DFT results

Q: What does DFT (PBEsol) give for Cd$_{4}$TlO$_{5}$ [#87]?
A: The total magnetic moment is 0.00 μB per formula unit.

Task: estimate the DFT (r2SCAN) result for AlYF$_{6}$ [#148].
Answer: total magnetic moment 0.00 μB per formula unit